Computed values

When In$_2$O$_{11}$Si$_4$ (space group P$\bar{1}$) is calculated with HSE06+D3(BJ), the cell volume (Z = 1) is 247.7 Å³. When CrNi$_6$Si (space group P4/mmm) is calculated with DFT (r2SCAN), the cell volume (Z = 1) is 86.00 Å³ and the volume per atom is 10.75 Å³.